crystal; space group; case; measured; method; remark; result
tetragonal AlPtTa; I4mm; -; -; r²SCAN; -; "energy above the convex hull 77 meV atom⁻¹; atomisation energy per atom 6.47 eV per atom; D(EF) 0.34 per eV per atom; γ_band 2.43 mJ/(mol K²); density 14.39 g cm⁻³; formation energy E_f calculated with spin–orbit coupling (SOC) -0.713 eV per atom"
Al2CoFe; -; (110)-oriented slab, approximately 8 Å thick, with Ni on the outermost Co sites; -; PBEsol+DMFT; -; electronic heat capacity coefficient 25.244 mJ/(mol K²)
Ti5Nb; Cmmm; -; -; r²SCAN; -; "energy above the convex hull 70 meV atom⁻¹; atomisation energy per atom 4.91 eV per atom; D(EF) 1.25 per eV per atom; γ_band 17.70 mJ/(mol K²); density 5.19 g cm⁻³"
Ti5Ta5Nb2; P-1; -; -; r²SCAN; -; "energy above the convex hull 62 meV atom⁻¹; atomisation energy per atom 6.28 eV per atom; D(EF) 1.52 per eV per atom; γ_band 43.0 mJ/(mol K²); density 10.42 g cm⁻³; formation energy E_f calculated with spin–orbit coupling (SOC) 0.053 eV per atom"
trigonal ReHg2F6; P-31m; -; -; r2SCAN+rVV10; -; "energy above the convex hull 20 meV atom⁻¹; atomisation energy per atom 3.54 eV per atom; D(EF) 0.37 per eV per atom; γ_band 7.92 mJ/(mol K²); density 7.92 g cm⁻³; formation energy E_f calculated with spin–orbit coupling (SOC) -1.880 eV per atom"
tetragonal CuCoFe2N; P4/mmm; -; -; r²SCAN; -; "energy above the convex hull 158 meV atom⁻¹; atomisation energy per atom 4.54 eV per atom; D(EF) 0.79 per eV per atom; γ_band 9.25 mJ/(mol K²); density 7.70 g cm⁻³"
monoclinic ordered Ge0.2Si0.8; C2/m; -; -; PET-OMAD-S (machine-learned potential); -; "lowest zone-center optical phonon frequency (negative if imaginary) 87.55 cm^-1; mean linear expansion coefficient α at 300 K 2.061 10⁻⁶/K; heat-capacity-weighted average of the mode Grüneisen parameters at 300 K 0.308; constant-pressure heat capacity at 300 K 20.70 J/(mol K); entropy S at T = 298.15 K 22.88 J/(mol K)"
HfNi5; F-43m; -; -; r²SCAN; -; "vibrational contribution to the entropy at 50 K 14.4 J/(mol K); vibrational contribution to the entropy at 100 K 57.0 J/(mol K); vibrational contribution to the entropy at 200 K 132.6 J/(mol K); vibrational contribution to the entropy at 298 K 186.0 J/(mol K); vibrational contribution to the entropy at 600 K 286.2 J/(mol K); vibrational contribution to the entropy at 1000 K 361.8 J/(mol K)"
tetragonal ZrGeSb; P4/nmm; -; -; r2SCAN, harmonic; -; "r2SCAN first phonon gap ω_top/ω_bottom (no gap = 1) 1; vibrational zero-point energy at the r²SCAN level 27.9 meV atom⁻¹; r2SCAN phonon entropy Sph(298 K) 104.1 J/(mol K)"
tetragonal RhCaAs; P42/mmc; -; -; PBEsol+DMFT; -; electronic heat capacity coefficient 5.592 mJ/(mol K²)
urusovite CuAlO5As; -; -; -; r²SCAN; -; "vibrational contribution to the entropy at 50 K 8.8 J/(mol K); vibrational contribution to the entropy at 100 K 35.2 J/(mol K); vibrational contribution to the entropy at 200 K 91.2 J/(mol K); vibrational contribution to the entropy at 298 K 140.0 J/(mol K); vibrational contribution to the entropy at 600 K 252.8 J/(mol K); vibrational contribution to the entropy at 1000 K 347.2 J/(mol K)"
tetragonal ordered Hf0.5Zr0.5NbSn; I4mm; -; -; r²SCAN; -; "energy above the convex hull 1 meV atom⁻¹; atomisation energy per atom 5.65 eV per atom; D(EF) 0.46 per eV per atom; γ_band 3.24 mJ/(mol K²); density 9.11 g cm⁻³; formation energy E_f calculated with spin–orbit coupling (SOC) -0.410 eV per atom"
tetragonal Zn3AgSc4; P4/mmm; -; -; r²SCAN; -; "energy above the convex hull 0.0 meV atom⁻¹; atomisation energy per atom 3.30 eV per atom; D(EF) 0.73 per eV per atom; γ_band 13.84 mJ/(mol K²); density 5.33 g cm⁻³"
tetragonal SnIn4Zn3Sr2; P-4m2; -; -; r²SCAN; -; "energy above the convex hull 51 meV atom⁻¹; atomisation energy per atom 2.45 eV per atom; D(EF) 0.25 per eV per atom; γ_band 5.9 mJ/(mol K²); density 6.29 g cm⁻³; formation energy E_f calculated with spin–orbit coupling (SOC) -0.371 eV per atom"
Bi2Sn2Te5; P-3m1; -; -; r2SCAN+rVV10; -; "vibrational contribution to the entropy at 50 K 99.0 J/(mol K); vibrational contribution to the entropy at 100 K 217.8 J/(mol K); vibrational contribution to the entropy at 200 K 361.8 J/(mol K); vibrational contribution to the entropy at 298 K 449.1 J/(mol K); vibrational contribution to the entropy at 600 K 604.8 J/(mol K); vibrational contribution to the entropy at 1000 K 719.1 J/(mol K)"
monoclinic GaLiAs2O7; C2; -; -; r²SCAN; -; "vibrational contribution to the entropy at 50 K 13 J/(mol K); vibrational contribution to the entropy at 100 K 50 J/(mol K); vibrational contribution to the entropy at 200 K 131 J/(mol K); vibrational contribution to the entropy at 298 K 201 J/(mol K); vibrational contribution to the entropy at 600 K 359 J/(mol K); vibrational contribution to the entropy at 1000 K 490 J/(mol K)"
tetragonal InAu2Ni2; P4/mbm; -; -; r²SCAN; -; "energy above the convex hull 113 meV atom⁻¹; atomisation energy per atom 3.71 eV per atom; D(EF) 0.46 per eV per atom; γ_band 5.40 mJ/(mol K²); density 13.27 g cm⁻³; formation energy E_f calculated with spin–orbit coupling (SOC) -0.007 eV per atom"
Ca5Si2N6; C2/m; -; -; r2SCAN, harmonic, at constant volume; -; harmonic phonon specific heat Cph at 298 K using the r2SCAN functional 238 J/(mol K)
hexagonal Zn3GdN3; P63/mmc; -; -; harmonic phonons (r2SCAN, with PBEsol's Born charges); -; "r2SCAN phonon entropy Sph(298 K) 170.8 J/(mol K); harmonic phonon specific heat Cph at 298 K using the r2SCAN functional 144.9 J/(mol K); highest optical phonon frequency at the Gamma point calculated with r2SCAN without LO/TO splitting 635 cm^-1; r²SCAN minimum phonon frequency (negative if imaginary, otherwise set to 0) 0 cm^-1; minimum optical phonon frequency at q = 0 (r2SCAN, imaginary given as negative) 48 cm^-1; mean vibrational frequency from the r²SCAN functional 287 cm^-1"
AuSn4 co-doped with Pt (1 of 4 Au sites) and Al (6 of 16 Sn sites); -; -; -; r²SCAN; it fails the test of stability; "ΔV/V on formation from the elements 0.733 %; ΔHf -0.148 eV/atom; energy above the convex hull of competing phases 0.17 eV/atom"
rhombohedral ZnLaAsO; R-3m; -; -; r²SCAN; -; "vibrational contribution to the entropy at 50 K 12.4 J/(mol K); vibrational contribution to the entropy at 100 K 41.6 J/(mol K); vibrational contribution to the entropy at 200 K 91.6 J/(mol K); vibrational contribution to the entropy at 298 K 126.8 J/(mol K); vibrational contribution to the entropy at 600 K 193.2 J/(mol K); vibrational contribution to the entropy at 1000 K 243.6 J/(mol K)"
orthorhombic Rh5Zr6Mg; Immm; -; -; r²SCAN; -; "energy above the convex hull 84 meV atom⁻¹; atomisation energy per atom 5.90 eV per atom; D(EF) 0.65 per eV per atom; γ_band 18.2 mJ/(mol K²); density 8.22 g cm⁻³"
cubic Ga12NiHo4; Im-3m; -; -; r²SCAN; -; "energy above the convex hull 4 meV atom⁻¹; D(EF) 0.17 per eV per atom; γ_band 6.8 mJ/(mol K²); density 8.48 g cm⁻³"
monoclinic Tl2K2Te2Se; C2/m; -; -; r2SCAN+rVV10; -; "energy above the convex hull 59 meV atom⁻¹; atomisation energy per atom 2.75 eV per atom; D(EF) 0.03 per eV per atom; γ_band 0.49 mJ/(mol K²); density 5.19 g cm⁻³; formation energy E_f calculated with spin–orbit coupling (SOC) -0.702 eV per atom"
hexagonal Al4Ru; P-6m2; at the lattice parameters of AgAl4; -; PBEsol+DMFT; -; electronic heat capacity coefficient 5.990 mJ/(mol K²)
ZrSi2; Cmcm; -; density = 4.88 g/cm³ (orthorhombic, theoretical density); r²SCAN; -; "energy above the convex hull 0.0 meV atom⁻¹; atomisation energy per atom 5.67 eV per atom; D(EF) 0.21 per eV per atom; γ_band 1.50 mJ/(mol K²); density 4.87 g cm⁻³"
trigonal Sn2Cu2HfSc; P3m1; -; -; r²SCAN; -; "energy above the convex hull 14 meV atom⁻¹; atomisation energy per atom 4.55 eV per atom; D(EF) 0.37 per eV per atom; γ_band 5.28 mJ/(mol K²); density 8.70 g cm⁻³; formation energy E_f calculated with spin–orbit coupling (SOC) -0.434 eV per atom"
ZnCoIr2; -; (110)-oriented slab, slab thickness of about 8 Å; -; PBEsol+DMFT; -; electronic heat capacity coefficient 22.784 mJ/(mol K²)
trigonal PtBi2O6; P312; -; -; PET-MAD, harmonic, on a structure that the potential relaxed and DFT didn't; -; "upper edge divided by lower edge of the lowest-frequency gap in the phonon spectrum computed with a machine-learning force field (1 without a gap) 1.42; vibrational zero-point energy calculated with a machine learning force field 60.2 meV atom⁻¹; vibrational entropy at 298 K by a learned potential 209.7 J/(mol K)"
NbRhCo4; F-43m; -; -; PBEsol+DMFT; -; electronic heat capacity coefficient 72.30 mJ/(mol K²)
tetragonal Ru2LaGe2; I4/mmm; -; -; PBEsol+DMFT; -; electronic heat capacity coefficient 5.445 mJ/(mol K²)
hexagonal Sn3Ti5N; P63/mcm; -; -; r²SCAN; -; "energy above the convex hull 23 meV atom⁻¹; atomisation energy per atom 4.96 eV per atom; D(EF) 0.70 per eV per atom; γ_band 14.76 mJ/(mol K²); density 6.72 g cm⁻³; formation energy E_f calculated with spin–orbit coupling (SOC) -0.739 eV per atom"